Calculations on the Sr_Hf–H_i pair in ferroelectric orthorhombic hafnia with HSE06 yield a binding energy of the complex (isolated defects minus complex) for Fermi level in the middle of the gap of 0.51 eV, a binding energy of the complex (isolated defects minus complex) for Fermi level at the conduction band minimum of 0.36 eV and a binding energy of the complex (isolated defects minus complex) for neutral pair from neutral constituents of 4.62 eV.